CrRu<sub>2</sub>ZnHg (Pmmn) by PET-OMat-S (machine-learned potential) → unit-cell volume (20 atoms) 309.8 Å³
ZrTa2B6 (P6/mmm) by r²SCAN → unit-cell volume (Z = 1) 85.23 Å³
TaZn<sub>2</sub> (Fd-3m) by r²SCAN → unit cell volume 349.2 Å³, number of formula units Z 8
rutile TiO<sub>2</sub> (P4<sub>2</sub>/mnm) by LDA → volume of the unit cell 60.35 Å³, number of atoms in the cell 6, volume per atom 10.06 Å³
Ga<sub>4</sub>N<sub>3</sub>P (Imm2) by GFN1-xTB (tight binding) → unit-cell volume 245.9 Å³, number of formula units Z 2
SnPbIn2KRb (Imm2) by MACE-MPA-0 (machine-learned potential) → cell volume V 888.6 Å³, number of formula units Z 4
Al<sub>6</sub>PSb<sub>5</sub> (Pmmm) by BEEF-vdW → unit cell volume 257.5 Å³, number of atoms in the cell 12
VAg<sub>3</sub>Au<sub>12</sub> (P4/mmm) by r²SCAN → unit-cell volume (16 atoms) 277.4 Å³
ZnVO<sub>2</sub>(PO<sub>4</sub>) (P1) by r²SCAN → unit cell volume 132.2 Å³, number of atoms in the cell 9
Li3As (Fm-3m) by TM → cell volume 220.4 Å³, number of atoms in the cell 16
MgCNi<sub>3</sub> (Pm-3m) by PBEsol → cell volume (5 atoms) 53.71 Å³
Ta<sub>2</sub>WAl<sub>3</sub> (R-3m) by r2SCAN+SOC → cell volume V (hexagonal axes) 287.5 Å³, number of formula units Z 3, volume per atom 15.97 Å³